Crystal; Symmetry; Theory; Remark; Result
orthorhombic Sc3GeSe2; Immm; DFT (r2SCAN); -; "colour parameter L* 68; a* 1; CIELAB b* (+ yellow, − blue) 0.00; C* 1"
rhombohedral GaGeSb; R-3m; r²SCAN+rVV10; -; resistivity × MFP, worst axis 507 ×10⁻¹⁶ Ω m²
Lu2CuGe4O12; P-1; r²SCAN+U; -; "onset of opposite-spin states below the top of the valence band 0.13 eV; E_CBM(opposite spin) − E_CBM 1.07 eV"
a-As-Te-S-Se (26 at.% Te, 24 at.% S and 20 at.% Se, balance As); -; r²SCAN+rVV10; "a learned potential made the glass; this method failed its lab check; its conductivities tend to be low"; "100 K thermal conductivity by the Allen-Feldman (AF) method 0.129 W/(m K); 150 K thermal conductivity by the Allen-Feldman (AF) method 0.135 W/(m K); 200 K thermal conductivity by the Allen-Feldman (AF) method 0.138 W/(m K); 250 K thermal conductivity by the Allen-Feldman (AF) method 0.139 W/(m K); 400 K thermal conductivity by the Allen-Feldman (AF) method 0.141 W/(m K); 500 K thermal conductivity by the Allen-Feldman (AF) method 0.142 W/(m K)"